crystal; symmetry; system; theory; remark; energy of formation [eV per atom]; experimental value
Na₂ClBr; R-3m; -; PBE; -; -1.75; -
PdO2; P-3m1; -; r2SCAN; -; -0.43; -
Ti₂RuAl; P4/mmm; -; r2SCAN; -; -0.56; -
KAg₂Bi; Cmmm; -; r2SCAN; -; -0.07; -
NaZnN; F-43m; -; MACE-MPA-0 (machine-learned potential); -; 0.25; -
CaHgP; P-62m; -; PET-MAD-S 1.6 (machine-learned potential); -; -0.63; -
LiSbTe₂; R-3m; -; HSE06+D3; -; -0.51; -
Pt₃B₂; P6₃/mmc; no spin; r2SCAN; -; -0.19; -
TiWRuAg; P4mm; -; PBEsol; -; 0.03; -
Si3GeSn2; Imm2; -; LAK; doubtful: it includes the strain energy of another functional's geometry; 0.18; -
MoSiI₂Br₅; P2₁; -; r2SCAN+U+rVV10; -; -0.75; -
Ca₂H₂Te₃; R-3m; -; r2SCAN+rVV10; -; -0.93; -
BaHg3; P63/mmc; -; r2SCAN; -; -0.49; -
LaBiSe₃; Pnma; -; r2SCAN; -; -1.36; -
KH₂AsO₄; Fdd2; -; r2SCAN; -; -1.47; KH2AsO4 (I-42d): formation enthalpy -271.5 kcal/mol (298 K)
NiRu₂Al; F-43m; -; PBE; doubtful: it includes the strain energy of another functional's geometry; -0.08; -
CsAlSn₂Te₆; P1; -; HSEsol; -; -0.50; -
Sc5NiSi2; Ima2; -; r2SCAN; -; -0.64; -
LiAl(CN2)2; C2/m; -; r2SCAN+rVV10; -; -0.66; -
Y₅RuGa; C2; -; r2SCAN; -; -0.36; -
α-B₆O; -; -; r2SCAN; -; -0.75; -
HoB2C2; P4/mbm; -; PBE; -; -0.45; -
Mn₃Cu₄Au₂Al₃; P-3m1; -; r2SCAN; -; -0.26; -
MnFeBe4; F-43m; -; r2SCAN; -; -0.22; -
NbFeSb half-Heusler; -; -; r2SCAN; -; -0.27; -
CoInO₃; P6₃mc; -; r2SCAN+U; -; -1.47; -
TlF; Pbcm; -; HSE06; -; -1.75; formation enthalpy -324.7 kJ/mol (298 K)
ScGeSi; Cmcm; -; PBEsol; -; -0.64; -
Lu₂PtO₄; Cmce; -; r2SCAN; -; -2.87; -
AgRhRuBr6; Fdd2; -; r2SCAN+rVV10; -; -0.40; -
Ta2B2O7(C2O4); Amm2; -; r2SCAN+rVV10; -; -2.30; -
LiNi3H4; Pm-3m; -; PBE; -; -0.15; -